Simulation summary

compound & symmetry & system & theory & remark & result \\
\hline
FrCl$_{3}$ & Pnma & - & r²SCAN+rVV10 & - & nearest-neighbour spacing d(Cl–Cl) 2.21 Å; distance between the nearest francium and chlorine atoms 3.46 Å \\
HgSnSe & Cmme & -1% biaxial strain in the (001) plane & r²SCAN+rVV10 & - & lowest zone-center optical phonon frequency (negative if imaginary) -35.23 cm⁻¹ \\
La$_{2}$Sc$_{2}$Si$_{2}$C & I4/mmm & - & DFT (r2SCAN) & metallic, and in good metals electrons carry most of the heat & K/μ 1.43; speed of longitudinal sound waves 5.65 km s⁻¹; transverse speed of sound 3.40 km s⁻¹; Debye sound velocity v$_{D}$ 3.76 km s⁻¹; Debye temp. 395 K; minimal lattice thermal conductivity (k$_{min}$) 0.86 W m-1 K-1 \\
BaY$_{2}$NiO$_{5}$ & Immm & - & r²SCAN+U & - & average Bader volume of Ba 23.1 Å^3; average Bader volume of Y 12.4 Å^3; average Bader volume of Ni 8.5 Å^3; average Bader volume of O 13.4 Å^3 \\
sulvanite Cu$_{3}$NbS$_{4}$ & - & Cu interstitial (Cu$_{\mathrm{i}}$) & hybrid DFT (HSE06) & further charges may be stable & charge-state transition level (+1/0) referenced to the VBM 2.07 eV; charge-state transition level (+1/0) under the CBM 0.56 eV \\
alpha-Ga$_{4}$GeO$_{8}$ & C2/m & - & hybrid DFT (HSE06) & - & net magnetic moment μ 0.00 μB/atom \\
Mg2Be2S3Te & Pmmm & - & PET-OMat-S (machine-learned potential) & - & formation energy -0.66 eV/atom \\
KCd(CO$_{3}$)F & P$\bar{6}$c2 & - & r²SCAN+rVV10 & - & depth of the in-gap state of the self-trapped hole 2.21 eV; E$_{ST}$(h⁺) 1.066 eV \\